Formula; Symmetry; Method; Result
Cl2Hg2O2Sr; P21/c, monoclinic; r2SCAN; "vibrational entropy (50 K) 41.3 J/(mol K); vibrational entropy (100 K) 101.5 J/(mol K); vibrational entropy (200 K) 189.0 J/(mol K); vibrational entropy (298 K) 249.2 J/(mol K); vibrational entropy (600 K) 364.0 J/(mol K); vibrational entropy (1000 K) 451.5 J/(mol K)"
GdPt2Si2; P4/nmm; r2SCAN; "energy above hull 0.0 meV/atom; cohesive energy 6.10 eV/atom; states at Fermi level 0.44 per eV per atom; unenhanced Sommerfeld coefficient 5.15 mJ/(mol K²); density 11.57 g/cm³; formation energy with spin-orbit coupling -1.144 eV/atom"